AlB2 (space group P6/mmm), +2.4% uniaxial strain along [11-20], other dimensions held; DFT-LDA; min. optical phonon freq. at Γ (imag. as negative) 273.2 cm-1
zinc-blende CdS; HSE06+D3; net magnetic moment μ 0.00 μ_B/atom
P3121 Te(10-10) on Pm-3m KHgF3(100); r2SCAN+rVV10; interface separation energy 0.769 J m-2; smallest cross-interface atomic separation 2.10 Å; interface dipole potential -0.541 eV
monoclinic Cd<sub>2</sub>Mg<sub>2</sub>TeSe<sub>3</sub> (space group C2); r2SCAN+rVV10; calculated minimum direct energy gap 1.97 eV
monoclinic Mo<sub>2</sub>Bi<sub>3</sub>YO<sub>12</sub> (space group C2/c); r2SCAN shifted to the HSE06 gap; index of refraction along b at a wavelength of 589 nm 2.29; refractive index at 6° from [001] at a wavelength of 589 nm 2.34; refractive index (589 nm, nearly ⊥ bc plane) 2.37
Ca2CdZnZr2Ti2O12 (space group P42); G0W0 with spin-orbit coupling; calculated band gap E<sub>g</sub> 4.67 eV
monoclinic Np<sub>2</sub>Fr<sub>2</sub>O<sub>7</sub> (space group C2/m); r2SCAN meta-GGA; E above hull 0.0 meV per atom; mass per unit volume 7.75 g/cm^3; SOC-corrected formation energy -2.842 eV/atom
Ga6AlAs6Sb (space group R3m), +3% biaxial strain in the (11-20) plane, other dimensions held; r2SCAN meta-GGA; strain energy 20.38 meV per atom; avg. in-plane stress (+ = tension) 4.405 GPa